First-principles data

ErAl₃ [R3̄m] by r²SCAN → interband part of Im ε(ω) at a photon energy of 3 eV 22, interband part of Im ε(ω) at a photon energy of 5 eV 7.5